DFT results

BaZn2O3 (Immm), point defect Zn_Ba by HSE06 (remark: further charges may be stable) -> (0/−2) CTL above the VBM 2.72 eV, (0/−2) CTL below the CBM 0.43 eV